Computed values

Ni4Nb2O9 in P-3c1 | r2SCAN+U | conventional cell volume: 317.4 Å³ | number of formula units Z: 2 | volume per atom: 10.58 Å³
Al3Te4 in Fd-3m | r²SCAN | conventional cell volume: 1574 Å³ | number of formula units Z: 8